compound; space group; functional; remark; result
rhombohedral Pu3PbK3Se8; R-3m, no. 166; r2SCAN+rVV10; -; magnetic moment per formula unit 13.00 μB
hexagonal TiY3O6; P-62m, no. 189; hybrid DFT (HSE06); another spin order may be lower; net moment 0.95 μB/formula unit
monoclinic LiBC2N4; Pc, no. 7; DFT (r2SCAN); -; total moment μ_tot 0.00 μB per formula unit
rhombohedral Hg2Ta3Sc2C4; R-3m, no. 166; DFT (r2SCAN); -; total magnetic moment 0.00 μB per formula unit
orthorhombic V2CdP2O10; Fdd2, no. 43; DFT (r2SCAN); -; net moment m per formula unit 2.00 μ_B
triclinic Rb2Te3O7; P-1, no. 2; DFT (r2SCAN); -; net magnetic moment 0.00 μB/formula unit
CrFeCoSi; F-43m; HISS; -; net magnetic moment 6.36 μB/formula unit
tetragonal NiTa4As; I422, no. 97; DFT (r2SCAN); -; net magnetic moment 0.00 μB per formula unit
cubic GaInSc6B2; Fm-3m, no. 225; DFT (r2SCAN); -; magnetic moment 0.00 μB/formula unit
tetragonal Zn3Au4Mn; I4/mmm, no. 139; OFR2; -; magnetic moment 4.03 μB per formula unit
rhombohedral Bi3YO6; R3m, no. 160; HSE06+D3; -; total magnetic moment per formula unit 0.00 μB
orthorhombic iridium monosilicide; -; optB86b-vdW; -; net moment per formula unit 0.00 μB
rhombohedral La3CaC; R-3m, no. 166; r2SCAN+rVV10; -; net moment 0.4 μB/formula unit
TaNi2P; Pnma; DFT (r2SCAN); -; total spin moment 0.00 μB per formula unit
monoclinic Al3In2N5; C2, no. 5; DFT (r2SCAN); -; magnetic moment 0.00 μB/formula unit
orthorhombic NiFe5; Cmmm, no. 65; DFT-PBEsol; -; total magnetic moment 13.66 μB per formula unit
hexagonal barium titanium oxide (BaTiO3); P6_3/mmc, no. 194; DFT (r2SCAN); -; magnetic moment 0.00 μB/formula unit
rhombohedral InCd2Mg2AsSe4; R3m, no. 160; DFT (r2SCAN); -; total magnetic moment 0.00 μB/formula unit
trigonal Bi18Zr27CsN18; P3m1, no. 156; DFT (r2SCAN); -; net moment per formula unit 0.00 μB
Cu24PdTi4Mo3Se32; I-42m; DFT (r2SCAN); the magnetic order is undecided; magnetic moment per formula unit 0.35 μB
orthorhombic Mo8Sc15BiO48; Fmm2, no. 42; r2SCANh; -; net moment 0.00 μB/formula unit
lacunar spinel V4AlS8; F-43m, no. 216; SCAN; -; net magnetic moment 5.00 μB/formula unit
rhombohedral AuNi; R-3m, no. 166; revPBE; -; total magnetic moment 0.44 μB per formula unit
orthorhombic CoFe2; Cmmm, no. 65; HISS; -; net magnetic moment 7.64 μB per formula unit
orthorhombic Zn3Co2Ti; Cmmm, no. 65; DFT-PBEsol; another spin order may be lower; net moment 1.23 μB/formula unit
orthorhombic strontium indium sulfide (SrIn2S4); Cmcm, no. 63; r2SCAN+rVV10; -; magnetic moment per formula unit 0.00 μB
HfWO5; P-1; r2SCANh; -; total magnetic moment per formula unit 0.00 μB
tetragonal CuAu3Mn2; P4/mmm, no. 123; DFT (LDA); -; magnetic moment 0.00 μB/formula unit
tetragonal PdBaSi3; I-4m2, no. 119; DFT (r2SCAN); -; magnetic moment 0.00 μB per formula unit
tetragonal Zn2TeSe; P-4m2, no. 115; HSE06+D3; -; total moment μ_tot 0.00 μB per formula unit
orthorhombic Pb2CaS3; Immm, no. 71; r2SCAN+rVV10; -; net moment 0.00 μB/formula unit
rutile-type nickel difluoride; -; PBE0; -; magnetic moment per formula unit 0.00 μB